Simulation summary

Hf2MoZn (P4/mmm) was studied in r²SCAN, where its G-modulus equals 58.8 GPa, its Young's modulus of elasticity equals 155 GPa, its transverse contraction ratio equals 0.32, its mass per unit volume equals 12 g/cc, its bulk modulus (K) equals 144 GPa and its universal anisotropy equals 0.68.
SrVF6 (R-3m) (no spin) was studied in optB88-vdW (remark: doubtful: it includes the strain energy of another functional's geometry), where its energy relative to the solution obtained from ferromagnetic initial spins equals 324.1 meV per V atom.
NiSb2Sc6 (P-62m, no. 189) was studied in r²SCAN, where its second-order elastic constant C11 equals 143 GPa, its second-order elastic constant C12 equals 50.5 GPa, its second-order elastic constant C13 equals 53.6 GPa, its second-order elastic constant C33 equals 111 GPa and its second-order elastic constant C44 equals 56.0 GPa.
the Pd3Rb2Se4(001) surface (Fddd, no. 70) (Rb termination above 2 Se) was studied in r²SCAN+rVV10, where its direction-averaged surface stress (tensile positive) equals 0.2 N/m.